Calculated properties

crystal  symmetry  case  theory  remark  result
SnPbTe₂  #160  Te on the Pb site, in the growth environment that most promotes this defect  r²SCAN+rVV10 with HSE06 band edges  further charges may be stable  charge-state 0 formation energy (E_F at the VB maximum) 0.08 eV
AgAuTeSe3  P21/m  O on Se's site, site 4f at 0.06 0.01 0.29, in the growth that favours it most  r²SCAN+rVV10 with HSE06 band edges  -  charge-state 0 formation energy (E_F at the VB maximum) 1.68 eV; charge-state -2 formation energy (E_F at the VB maximum) 2.95 eV
Na₄PbO₄ (sodium orthoplumbate)  #2  interstitial H atom, in the growth environment that most promotes this defect  r²SCAN with HSE06 band edges  -  charge-state +1 formation energy (E_F at the VB maximum) -1.24 eV
Mg₂Na₁₄Te₉  #147  Te interstitial, in the growth environment that most promotes this defect  r²SCAN+rVV10 with HSE06 band edges  further charges may be stable  charge-state +3 formation energy (E_F at the VB maximum) 0.14 eV; charge-state +2 formation energy (E_F at the VB maximum) -0.30 eV; charge-state +1 formation energy (E_F at the VB maximum) 0.32 eV; charge-state 0 formation energy (E_F at the VB maximum) 0.87 eV; charge-state -1 formation energy (E_F at the VB maximum) 2.95 eV; charge-state -2 formation energy (E_F at the VB maximum) 5.38 eV
orthorhombic yttrium orthocobaltite  -  Cl at the O position, 8d site (0.2, 0.55, 0.69), in equilibrium with the host's decomposition products  r²SCAN with HSE06 band edges  -  charge-state +1 formation energy (E_F at the VB maximum) 1.25 eV; charge-state 0 formation energy (E_F at the VB maximum) 3.72 eV
PKU-5 (Al4B6O15)  -  F on O's site, site 9b at 0.17 0.8 0.9, in the growth that favours it most  r²SCAN with HSE06 band edges  -  charge-state +1 formation energy (E_F at the VB maximum) -2.20 eV; charge-state 0 formation energy (E_F at the VB maximum) 2.92 eV; charge-state -1 formation energy (E_F at the VB maximum) 7.58 eV
TiSc₂CaO₆  #146  N at the O position, 9b lattice site, (x, y, z) = (0.02, 0.33, 0.12), growth limit where this defect forms most easily  r²SCAN with HSE06 band edges  -  charge-state +3 formation energy (E_F at the VB maximum) -3.02 eV; charge-state +2 formation energy (E_F at the VB maximum) -1.32 eV; charge-state 0 formation energy (E_F at the VB maximum) 2.40 eV; charge-state -1 formation energy (E_F at the VB maximum) 4.36 eV
RuP₃  #2  Si at the P position, Wyckoff 2i, x = 0.16, y = 0.78, z = 0.34, growth conditions giving the defect its lowest formation energy  r²SCAN with HSE06 band edges  -  charge-state 0 formation energy (E_F at the VB maximum) 1.38 eV; charge-state -1 formation energy (E_F at the VB maximum) 1.41 eV
WSr₃N₄  #31  Li at the Sr position, Wyckoff 2a (0, 0.14, 0), at the chemical potential limit that most favors the defect  r²SCAN with HSE06 band edges  further charges may be stable  charge-state 0 formation energy (E_F at the VB maximum) 2.29 eV; charge-state -1 formation energy (E_F at the VB maximum) 2.87 eV
CaIrO3-type magnesium metagermanate  -  Sb at the Ge position, in the growth environment that most promotes this defect  r²SCAN with HSE06 band edges  further charges may be stable  charge-state +1 formation energy (E_F at the VB maximum) -2.37 eV; charge-state -1 formation energy (E_F at the VB maximum) 6.54 eV
ZnBaPF  #129  vacancy on the F sublattice, in the growth environment that most promotes this defect  r²SCAN with HSE06 band edges  -  charge-state +1 formation energy (E_F at the VB maximum) -0.65 eV; charge-state 0 formation energy (E_F at the VB maximum) 0.56 eV
Ga₃O₇P  #160  Cl at the O position, 9b lattice site, (x, y, z) = (0.21, 0.79, 0.77), growth limit where this defect forms most easily  r²SCAN with HSE06 band edges  -  charge-state +1 formation energy (E_F at the VB maximum) -1.98 eV; charge-state 0 formation energy (E_F at the VB maximum) 3.39 eV; charge-state -1 formation energy (E_F at the VB maximum) 8.91 eV
chalcopyrite MgGeSb₂  -  Mn at the Mg position, in the growth environment that most promotes this defect  r²SCAN+rVV10 with HSE06 band edges  -  charge-state -1 formation energy (E_F at the VB maximum) 1.35 eV; charge-state -2 formation energy (E_F at the VB maximum) 2.78 eV
Sn₂RuNiNb₂  #122  Ga at the Sn position, in the growth environment that most promotes this defect  r²SCAN with HSE06 band edges  -  charge-state 0 formation energy (E_F at the VB maximum) 1.23 eV; charge-state -1 formation energy (E_F at the VB maximum) 1.23 eV
Ca₅SrS₆  #12  Ca interstitial, in the growth environment that most promotes this defect  r²SCAN with HSE06 band edges  further charges may be stable  charge-state +2 formation energy (E_F at the VB maximum) -1.71 eV; charge-state +1 formation energy (E_F at the VB maximum) 1.52 eV; charge-state 0 formation energy (E_F at the VB maximum) 4.90 eV
BeCdSn2As4  I-4  Li on Cd's site, in the growth that favours it most  r²SCAN+rVV10 with HSE06 band edges  -  charge-state 0 formation energy (E_F at the VB maximum) 0.68 eV; charge-state -1 formation energy (E_F at the VB maximum) 0.70 eV